Simulation summary

r²SCAN gives Y2MnRh4Ge3 (space group P-4m2) a log moment slope with log volume of 0.56 and a hydrostatic bulk modulus of 146 GPa. r²SCAN predicts that Fe<sub>4</sub>Ge (space group I4/m, tetragonal) has a log moment slope with log volume of 0.71.